Simulation summary

According to r²SCAN+rVV10, the NbIr3(100)/Ag(100) interface has a W_sep of 3.27 J/m², a d_min (film–substrate) of 2.72 angstrom and a work function difference (NbIr3 minus Ag) of 0.747 eV.